Calculated properties

Formula, Symmetry, Case, Theory, Cleavage energy [J/m²]
orthorhombic TaNi2Te2, #62, "isolated sheet, 1L", rVV10, 0.46
monoclinic In2ZrSe3, #11, "isolated sheet, 1L", r2SCAN+rVV10, 0.42
hexagonal In2SeS, #186, "isolated sheet, 4-layer", r2SCAN+D3(BJ)-ATM+SOC, 0.23
monoclinic ZrSnSe4, #11, "isolated sheet, 2-layer", r2SCAN+D3(BJ), 0.34